Formula & Symmetry & Method & Remark & Magnetic moment [μB per formula unit] \\
\hline
Na$_4$PuO$_5$ & I4/m & r2SCAN & - & 2.0 \\
L12 FeNi$_3$ & - & r2SCAN & - & 5.26 \\
Ga$_2$BaH & P3m1, No. 156 & r2SCAN & - & 0.00 \\
vanadium(II) selenide & P6$_3$/mmc, No. 194 & PBEsol & not the ground state & 2.00 \\
Rb2Cr2O7 & C2/c & r2SCAN & - & 0.00 \\
Ga$_9$Ru$_3$Fe$_2$Gd$_2$ & I4/mmm, No. 139 & r2SCAN & - & 0.00 \\
VScAsSe$_2$ & P2$_1$/m, No. 11 & r²SCAN+rVV10 & - & 0.00 \\
MoLu$_2$N$_2$O$_2$ & P$\bar{6}$m2, No. 187 & SCAN & another spin order may be lower & 0.97 \\
CaSrSb & I4/mmm, No. 139 & r2SCAN & - & 0.00 \\
Np$_2$KTe$_6$ & Immm, No. 71 & vdW-DF2 & doubtful: the k-mesh, or the interpolation on it, may be too coarse; another spin order may be lower & 6.29 \\
thallium magnesium trichloride & Cmcm, No. 63 & r²SCAN+rVV10 & - & 0.00 \\
cubic FeBaO$_3$ & Pm$\bar{3}$m, No. 221 & PBEsol & - & 3.52 \\
NiW$_2$P$_3$ & C2/m, No. 12 & r2SCAN & - & 0.00 \\
Co8Ni2Pt & C2/m & PBEsol & another spin order may be lower & 14.93 \\
HgTlSbTe$_3$ & Cc, No. 9 & r²SCAN+rVV10 & - & 0.00 \\
potassium metagallate & I$\bar{4}$2d, No. 122 & rev-vdW-DF2 & - & 0.00 \\
Na2IrB & P-3m1 & r2SCAN & - & 0.00 \\
Mo$_3$N$_2$ & R$\bar{3}$m, No. 166 & PBEsol & - & 0.00 \\
Hg2S2O7 & C2/c & r²SCAN+rVV10 & - & 0.00 \\
wolframite-type gallium orthoniobate & - & r2SCAN & - & 0.00 \\
Sr$_5$Ge$_3$ & I4/mcm, No. 140 & r2SCAN & - & 0.00 \\
Cr$_2$Mg$_2$S$_5$ & C2/m, No. 12 & r²SCAN+rVV10 & the magnetic order is undecided & 5.25 \\
Cu2MgSnS4 & Pmn21 & r2SCAN & - & 0.00 \\
AuCa & Pnma, No. 62 & r2SCAN & - & 0.00 \\